Simulation summary

molybdenum (Fm-3m, #225); GGA-PBEsol; cell volume V (4 atoms) 62.81 Å³